GGA-PBE predicts that TiSiO4 (space group C2) has a unit cell volume of 505.9 Å³, a number of atoms in the cell of 24 and a volume per atom of 21.08 Å³.